{"formula": "Ti4AlC2Sb", "sg": "P-6m2, hexagonal", "xc": "r²SCAN", "volume [Å3/atom]": 14.4}
{"formula": "Al2Te2Se", "sg": "Cmc21, orthorhombic", "xc": "optB88-vdW", "volume [Å3/atom]": 30.4}
{"formula": "Ti2ZnC", "sg": "R-3m, rhombohedral", "xc": "r²SCAN", "product of resistivity and electron mean free path along the least favourable axis [×10⁻¹⁶ Ω m²]": 21.7}
{"formula": "Sr2SbBr", "sg": "R-3m, rhombohedral", "xc": "AMSET without the carriers' screening of phonons (r2SCAN's bands fitted to HSE06's, with spin-orbit coupling)", "fraction of hole scattering due to polar phonons in the pure crystal at 900 K [%]": 96, "best-to-worst-axis S²σ ratio at 900 K from AMSET, at the hole concentration that maximises the best-axis S²σ": 113.2, "(S²σ)_max for hole doping along the highest-PF axis (AMSET, T = 900 K) [μW/(cm K²)]": 3.7, "p-type conductivity at p = 10¹⁹ cm⁻³ and 900 K (AMSET) [S/cm]": 2, "hole drift mobility μ computed using AMSET at a carrier density of 10¹⁹ cm⁻³ and 900 K [cm² V⁻¹ s⁻¹]": 1}
{"formula": "TlGaSe3", "sg": "P21/c, monoclinic", "xc": "r2SCAN+rVV10", "G [GPa]": 7, "modulus of elasticity [GPa]": 18}
{"formula": "SnZr3CGe3", "sg": "P3m1, trigonal", "xc": "r²SCAN", "lowest ω_opt(Γ) (< 0 if imaginary) [cm-1]": -76.81}
{"formula": "Pr4CoNi", "sg": "Pmc21, orthorhombic", "xc": "r²SCAN", "r2SCAN full-QHA average linear CTE at 300 K [ppm/K]": 11.1, "r²SCAN fraction of the positive part of CTE(300 K) compensated by modes with γi < 0 [%]": 1, "per-kelvin thermal expansion mismatch stress on a silicon wafer (using the r2SCAN expansivity) [MPa/K]": 0.56}
{"formula": "CsHgN3O6", "sg": "R3", "case": "-4.5% biaxial strain in the (0001) plane, other dimensions held", "xc": "HSE", "calculated Eg [eV]": 2.96}
{"formula": "Te3Se", "sg": "Cmmm, orthorhombic", "xc": "r2SCAN+rVV10", "unscreened intraband plasma energy [eV]": 10.24, "lowest of the three principal unscreened plasma energies [eV]": 10.05, "lowest plasmon excitation energy [eV]": 5.75, "−ε1/ε2 at 633 nm": 8.4, "solar absorptivity of the opaque material [%]": 4, "VLT (10 nm film) [%]": 26}
{"formula": "In2Ga2AlAs5", "sg": "R3m, rhombohedral", "case": "at the lattice parameters of In2Ga2AlP5", "xc": "HSE12", "calculated Eg [eV]": 1.57}
{"formula": "AsS", "sg": "Pbcn", "case": "interstitial Na", "xc": "the study of a defect (r2SCAN+rVV10, against HSE06's band edges)", "energy of formation of the defect with the Fermi energy at the gap centre, in the growth limit that favours it [eV]": 1.64, "interstitial formation energy at mid-gap (elemental reference) [eV]": -0.62}
{"formula": "YMgAgAs2", "sg": "P3m1, trigonal", "xc": "r2SCAN+rVV10", "total magnetic moment per atom [μB/atom]": 0.00}
{"formula": "Sc6GeS4(100) slab", "sg": "Cmcm, orthorhombic", "case": "outermost layer Sc6GeS4, subsurface Sc6GeS4", "xc": "r²SCAN", "work function [eV]": 3.20}
{"formula": "PbYbCuSe3", "sg": "Cmcm, orthorhombic", "xc": "r²SCAN", "average Bader volume per Pb atom [Å³]": 25.0, "average Bader volume per Yb atom [Å³]": 15.2, "average Bader volume per Cu atom [Å³]": 14.0, "average Bader volume per Se atom [Å³]": 30.2}
{"formula": "ScInN2", "sg": "Pmma", "xc": "r²SCAN", "average electron effective mass [m_e]": 0.40}
{"formula": "Sr2ZnSi", "sg": "Amm2", "xc": "r²SCAN", "ωp [eV]": 1.95, "root-mean-square Fermi velocity [×10⁵ m/s]": 3.48, "ρ0λ product [×10⁻¹⁶ Ω m²]": 46.1, "minimum unscreened plasma frequency [eV]": 1.89, "maximum plasma energy ħω_p [eV]": 2.03, "product of resistivity and electron mean free path along the most favourable axis [×10⁻¹⁶ Ω m²]": 42.3}
{"formula": "ordered InTe0.5Se0.5", "sg": "P-6m2, hexagonal", "xc": "PBE0", "calculated Eg [eV]": 1.33}
{"formula": "RhPd7", "sg": "Fm-3m, cubic", "xc": "r²SCAN", "net magnetization [T]": 0.42, "spin polarisation at the Fermi level [%]": -62}
{"formula": "CuMnSnS4", "sg": "Imma, orthorhombic", "xc": "r2SCAN + SOC", "orbital moment per Cu atom (M ∥ c) [μ_B]": 0.012, "orbital moment μL of Cu for spins parallel to the a axis [μ_B]": 0.008}
{"formula": "BaNb2V2O11", "sg": "R-3m, rhombohedral", "xc": "r2SCAN + SOC", "spin-orbit-induced spin splitting in the valence band [meV]": 0.00, "linear-in-k valence-band spin-splitting parameter [eV Å]": 0.00, "spin-splitting energy ΔE (CB) [meV]": 0.00, "conduction-band spin-splitting constant α [eV Å]": 0.00}
{"formula": "LaMoO5", "sg": "P21/c, monoclinic", "xc": "r²SCAN", "VB1–VB2 splitting [eV]": 0.00}
{"formula": "La4Cu6MgS10", "sg": "P-1, triclinic", "xc": "r²SCAN", "average Bader volume per La atom [Å³]": 20.3, "average Bader volume per Cu atom [Å³]": 12.8, "average Bader volume per Mg atom [Å³]": 5.9, "average Bader volume per S atom [Å³]": 24.4}
{"formula": "BaMnOsO6", "sg": "P312", "case": "spins 120° spiral", "xc": "GGA-PBEsol", "avg. NN distance rNN [Å]": 1.973}
{"formula": "cadmium silicon arsenide (110) (I-42d)/barium titanate (010) (Amm2)", "xc": "r2SCAN+rVV10", "work of interfacial separation [J/m²]": 1.19, "shortest nearest-neighbor distance across the interface [Å]": 1.69, "interface dipole potential [eV]": 1.66}